Computed values

According to r²SCAN, Be3Si2O7 (P21, #4) has a unit-cell volume (48 atoms) of 433.9 Å³ and a volume per atom of 9.040 Å³. According to r²SCAN, LaBiIn2O6 (P-6m2) has a unit cell volume of 309.9 Å³, a number of formula units Z of 2 and a volume per atom of 15.50 Å³.